Calculated properties

With r²SCAN, we obtain for Li2InNpO6 (R3) a computed minimum direct band gap of 1.16 eV and a computed band gap with SOC of 0.94 eV.
Calculations on Ca2LaCu2Al7 (R-3m) with r²SCAN yield an unscreened Drude plasma energy of 4.01 eV, a minimum unscreened plasma energy over polarizations of 3.30 eV, a ħω of the lowest plasmon of 13.58 eV, a quasi-static Q_LSPR (−ε1/ε2) at 633 nm of 0.24, a solar absorptance of an opaque sample of 36 % and a T_lum (film thickness 10 nm) of 20 %.
With r²SCAN, we obtain for Ti3Nb2C4 (C2/m) (-2.4% biaxial strain in the (010) plane) a V/N of 11.3 Å^3/atom.
Calculations on CaY3Te4 (Cmmm) with r²SCAN+rVV10 yield a worst-axis ρ0λ of 19.7 ×10⁻¹⁶ Ω m².
Calculations on BaSF (C2/m) with r²SCAN yield a phonon free energy Fph(50 K) of 32 meV atom⁻¹, a phonon free energy Fph(100 K) of 28 meV atom⁻¹, a phonon free energy Fph(200 K) of 8 meV atom⁻¹, a phonon free energy Fph(298 K) of -22 meV atom⁻¹, a phonon free energy Fph(600 K) of -158 meV atom⁻¹ and a phonon free energy Fph(1000 K) of -397 meV atom⁻¹.
With r²SCAN+SOC, we obtain for Rb2HgBi (Cmcm) a density of states within about 0.2 eV of the Fermi energy of 0.498 states/eV per atom.
Calculations on a SnSe2/HfNI van der Waals heterostructure with r²SCAN+rVV10 yield an interlayer adhesion energy of 13.8 meV Å⁻², an interlayer distance of 3.71 Å and an interface dipole potential step of 0.0620 eV.
With r²SCAN+rVV10, we obtain for C18H14Cl2CoN4 (Pc) an energy above the convex hull of 254 meV atom⁻¹, a cohesive energy per atom of 5.12 eV per atom and a calculated density of 1.57 g/cm3.
With MACE-MPA-0 (machine-learned potential), we obtain for V4Ni (Fmmm) (under 12 GPa pressure) a Hill shear modulus of 64.66 GPa, an aggregate Young's modulus Y (VRH) of 178.8 GPa, a VRH Poisson's ratio of 0.383, a polycrystalline P-wave velocity of 6.887 km/s, an aggregate shear-wave velocity VS of 3.002 km/s and an elastic Debye temperature θD of 439.1 K.
Calculations on NaY3Fe4Sn12 (Pm-3n) with r²SCAN yield a calculated density of 7.16 g/cm3, a formation energy ΔEcp relative to the most competing phases of 122 meV atom⁻¹, a cohesive energy per atom of 3.76 eV per atom and a DOS(EF) of 0.39 per eV per atom.
Calculations on wolframite-type MgWO4 (P2/c) with r²SCAN+rVV10 yield a cohesion energy of 6.30 eV per atom.
Calculations on I-42d CuPN2(100) on P63/mmc Na3Sb(0001) with r²SCAN+rVV10 yield a minimum interfacial distance of 2.29 Å.
With r²SCAN+rVV10, we obtain for K2ZnTe2 (Ibam) a magnetization M of 0.00 μB per atom.
With r²SCAN, we obtain for Na4PbS4 (P-421c) an energy above the convex hull of 9 meV atom⁻¹, a cohesive energy per atom of 3.12 eV per atom, a calculated density of 3.26 g/cm3 and a spin-orbit-corrected formation energy per atom of -0.997 eV per atom.
Calculations on TlBaI3 (R-3) with r²SCAN+rVV10 yield a V/N of 50.0 Å^3/atom.
Calculations on A15 Nb3Ge with r²SCAN yield a main component Vzz of the EFG tensor at Nb of 8.55 ×10²¹ V/m², a (Vxx − Vyy)/Vzz at the Nb site of 0.00, a Nb quadrupolar coupling constant CQ (absolute value) of 66.1 MHz, a highest nuclear quadrupole resonance frequency of niobium of 11.0 MHz and a main component Vzz of the EFG tensor at Ge of 0.00 ×10²¹ V/m².
Calculations on Ti6RhBi2 (P-62m) with r²SCAN (remark: metallic, and in good metals electrons carry most of the heat) yield a bulk/shear modulus ratio of 2.31, a P-wave velocity VP of 4.61 km/s, a S-wave velocity VS of 2.42 km/s, an average sound speed v_avg of 2.70 km/s, a θD of 302 K and a minimum lattice thermal conductivity of 0.74 W/m-K.
Calculations on Ca3Ag2Sn4 (C2/m) with r²SCAN yield a dNN(Ag–Sn) of 2.78 Å, a dNN(Ca–Ag) of 3.15 Å and a dNN(Ca–Sn) of 3.26 Å.
With r²SCAN, we obtain for Ni2CoSb (P4/mmm) a spin-wave bandwidth of 147 meV.
Calculations on a self-trapped hole in ZnMo2O7 (P21) with r²SCAN yield an EST of 0.77 eV, a level position above the VBM of 2.35 eV and a lattice distortion energy of 1.58 eV.
With r²SCAN+rVV10, we obtain for NbTe3 (Cmcm) a real part of the dielectric function at 633 nm of 9.2 and an imaginary part of the dielectric constant at a wavelength of 633 nm of 11.
Calculations on TaFe4Cu (F-43m) with r²SCAN+SOC yield a μ_orb of Ta (spins ∥ a) of -0.061 Bohr magnetons, a μ_orb of Fe (spins ∥ a) of 0.056 Bohr magnetons and a μ_orb of Cu (spins ∥ a) of 0.003 Bohr magnetons.
Calculations on a (10-11)-oriented MgIrF6 surface (R-3) (outermost layer a half layer of Mg, subsurface F) with r²SCAN yield a height of occupied surface states above the valence-band maximum (VBM) of 0.33 eV and a scalar surface stress ½ Tr f (positive if tensile) of -0.9 N/m.
With r²SCAN+rVV10, we obtain for R-3m NaHoS2(10-11) on Ia-3 Dy2O3(110) a work of separation per unit area of 1.15 J/m2, a minimum interfacial distance of 2.18 Å and an interfacial dipole energy of 1.49 eV.